Computed values

CrFeAl12 (Amm2) | r²SCAN | Curie temperature 160 K | mean field temperature 196 K
CrRhBr6 (C2) | r2SCAN+U+rVV10 | Curie temperature 6.0 K | mean field temperature 8.5 K | Curie Weiss temperature 8.5 K | magnon bandwidth 2.5 meV | spin wave stiffness 7.6 meV Å² | exchange stiffness 0.04 pJ/m